Computed values

Sr$_{2}$Pd$_{12}$Cu$_{5}$ (R$\bar{3}$m) / DFT (r2SCAN) / real part of the dielectric function at 633 nm: -3.7 / imaginary part of the dielectric constant at a wavelength of 633 nm: 16
Cr$_{4}$Ti$_{5}$Si$_{3}$O$_{20}$ (P1) / r²SCAN+U / shear modulus: 87 GPa / tensile modulus: 220 GPa
Sr$_{3}$SnCl$_{8}$ (I4/mmm) / r²SCAN+rVV10 / electric field gradient V$_{zz}$ at Sn: 0.062 ×10²¹ V/m² / asymmetry parameter of the electric field gradient at Sn: 0.00 / electric field gradient V$_{zz}$ at Cl: 2.54 ×10²¹ V/m² / asymmetry parameter of the electric field gradient at Cl: 0.03 / magnitude of the Cl quadrupole coupling constant: 5.01 MHz / highest zero-field quadrupole resonance frequency of the Cl nuclei: 2.51 MHz
RuAsO$_{4}$ (I4$_{1}$md), T/K = 300 / DFT (r2SCAN) / median phonon mean free path for heat conduction: 38 nm / median speed of heat-carrying phonons: 4.2 km/s / median τ of heat-carrying phonons: 8.3 ps
CaCrF$_{5}$ (P2$_{1}$/c) / r²SCAN+U / Curie-Weiss temperature θ$_{CW}$: 0.29 K; vs experiment: CaCrF5 (C2/c): Curie-Weiss temperature = -28 K (powder, magnetic susceptibility)
zircon-type ZrSiO$_{4}$, hydrogen hopping between interstitial positions, +1 charge state / DFT (r2SCAN) (remark: this method missed its lab check) / migration barrier along [0 0 1]: 0.38 eV
CoPt$_{8}$ (I4/mmm), pressure: 10 GPa / HSEsol / volume per atom: 14 Å³/atom
PrMn7O12 (R-3) / r²SCAN+U / average QTAIM atomic volume of Pr: 15.4 Å3 / average QTAIM atomic volume of Mn: 8.2 Å3 / average QTAIM atomic volume of O: 11.4 Å3
Ag$_{2}$GaSbS$_{4}$ (Pmn2$_{1}$) / r²SCAN with spin–orbit coupling / magnitude of the valence-band spin splitting: 0.00 meV / valence-band spin-splitting coefficient α: 0.06 eV Å / SOC-induced conduction-band spin splitting: 5 meV
K$_{3}$TeF (Pm$\bar{3}$m) / r²SCAN+rVV10 / electric field gradient V$_{zz}$ at K: -1.80 ×10²¹ V/m² / asymmetry parameter of the electric field gradient at K: 0.00 / magnitude of the K quadrupole coupling constant: 2.63 MHz / highest zero-field quadrupole resonance frequency of the K nuclei: 1.31 MHz / electric field gradient V$_{zz}$ at Te: 0.00 ×10²¹ V/m² / electric field gradient V$_{zz}$ at F: 0.00 ×10²¹ V/m²
AgHgPO$_{4}$ (Fdd2) / DFT (r2SCAN) / hull distance: 9 meV per atom / energy of cohesion: 3.99 eV atom⁻¹ / D$_{calc}$: 6.99 g/cm³ / ΔH$_{f}$ (incl. SOC): -1.405 eV atom⁻¹
La$_{2}$Zn$_{4}$Ge$_{3}$Si (P$\bar{4}$m2) / DFT (r2SCAN) / unscreened Drude plasma energy: 4.56 eV / lowest principal unscreened plasma frequency: 1.60 eV / lowest plasmon excitation energy: 14.23 eV / solar absorptance at zero transmittance: 39 % / visible light transmittance of a 10 nm film: 17 % / hyperbolic bandwidth: 0.28 eV